Q: What does r²SCAN give for Sr2Au3Ag in Cm, no. 8?
A: The conventional cell volume (Z = 2) is 298.0 Å³.

Q: What does PET-MAD-S 1.6 (machine-learned potential) give for ordered PbZr0.5Ti0.5O3 in Pmm2, no. 25?
A: The conventional cell volume is 137.7 Å³ and the number of atoms in the cell is 10.

Task: estimate the PBE result for SrZnB2O5 in Pc.
Answer: conventional cell volume 235.8 Å³ and number of formula units Z 2

Task: estimate the PET-OMat-S (machine-learned potential) result for Mg2GeSiN4 in Pc, no. 7.
Answer: conventional cell volume 183.3 Å³ and number of formula units Z 2

Q: What does r²SCAN give for ilmenite-type zinc tin trioxide in R-3, no. 148?
A: The conventional cell volume (hexagonal axes, 30 atoms) is 341.9 Å³.

Q: What does r²SCAN give for ordered Sn0.25Ge0.75 in I-42d, no. 122?
A: The conventional cell volume (16 atoms) is 410.7 Å³.

Q: What does PBE give for cubic perovskite TlNiF3 in Pm-3m, no. 221?
A: The conventional cell volume is 70.98 Å³ and the number of atoms in the cell is 5.

Q: What does MACE-MPA-0 (machine-learned potential) give for BaCaYTaO6 in F-43m, no. 216?
A: The conventional cell volume (Z = 4) is 603.6 Å³.

Task: estimate the r²SCAN result for Ca2HfSnO6 in P2_1/c, no. 14.
Answer: conventional cell volume (20 atoms) 250.6 Å³

Q: What does MS0 give for MgLiVO4 in Cmcm, no. 63?
A: The conventional cell volume (Z = 4) is 299.3 Å³ and the volume per atom is 10.69 Å³.

Q: What does vdW-DF-C09 give for Cd5SSe2Te2 in I4mm, no. 107?
A: The conventional cell volume is 482.5 Å³ and the number of formula units Z is 2.

Q: What does r2SCAN+rVV10 give for CsLi3Ba3Pt3 in P4/nmm?
A: The conventional cell volume is 1223 Å³ and the number of atoms in the cell is 40.